Compound; Space group; Functional; Remark; Result
trigonal Mo₂Nb; P3̄m1; GGA-PBEsol; -; "cell volume V 49.19 Å³; number of formula units Z 1"
orthorhombic IrRu₂W; Ama2; r²SCAN+SOC; -; cell volume V (Z = 4) 226.4 Å³
schreibersite (Fe₃P); -; PET-OMat-S (machine-learned potential); -; "cell volume V 356.5 Å³; number of formula units Z 8"
w-BN; -; r²SCAN; -; cell volume V (Z = 2) 23.65 Å³
hexagonal MoSe₈Ti₃; P6̄m2; GFN1-xTB (tight binding); doubtful: it relaxed to a cell whose proportions differ from the given one's by over 8%; cell volume V (Z = 1) 235.3 Å³
orthorhombic MgNa₂O₂; Immm; r²SCAN; -; cell volume V (Z = 2) 139.0 Å³
triclinic CuO₄W; P1̄; MACE-MPA-0 (machine-learned potential); not the ground state; "cell volume V 142.7 Å³; number of atoms in the cell 12"
cubic CaDyS₂; Fd3̄m; r²SCAN; -; cell volume V (64 atoms) 1391 Å³
hexagonal Cl₃KV; P6₃/mmc; GGA-PBEsol; not the ground state; "cell volume V 233.5 Å³; number of formula units Z 2; volume per atom 23.35 Å³"
tetragonal GaNaTe₂; P4̄m2; PET-OMat-S (machine-learned potential); -; "cell volume V 141.9 Å³; number of formula units Z 1; volume per atom 35.47 Å³"
monoclinic AgAs₂O₆; C2/c; r²SCAN; -; cell volume V (Z = 4) 510.8 Å³
triclinic Ca₂Ga₂S₃Se₂; P1; HSE; -; cell volume V (Z = 2) 454.5 Å³
rhombohedral Cd₂Pb₂Se₅Sn; R3̄m; GGA-PBEsol; -; "cell volume V (hexagonal axes) 764.2 Å³; number of formula units Z 3"
C18H15BrF3NO; P1; r²SCAN+rVV10; -; "cell volume V 393.1 Å³; number of atoms in the cell 39"
hexagonal C₂GaHf₄Zn; P6̄m2; WC; -; "cell volume V 127.7 Å³; number of formula units Z 1; volume per atom 15.97 Å³"
perovskite KMgF3; Pm-3m; PET-MAD-S 1.6 (machine-learned potential); -; "cell volume V 62.82 Å³; number of atoms in the cell 5"